Simulation summary

RaAuH2 (radium gold hydride) [I4/mcm, tetragonal] by phonons alone in PBEsol, at 300 K → electron mean free path λ (300 K) 5.9 nm
1T-Ta2CS2 [P-3m1] by phonons alone in PBEsol, at 300 K → electron mean free path λ (300 K) 4.9 nm
CsCl-type HgCa [Pm-3m, cubic] by phonons alone in PBEsol, at 300 K → electron mean free path λ (300 K) 9.8 nm
Ba-Au compound BaAu [Cmcm, orthorhombic] by phonons alone in PBEsol, at 300 K → electron mean free path λ (300 K) 7.6 nm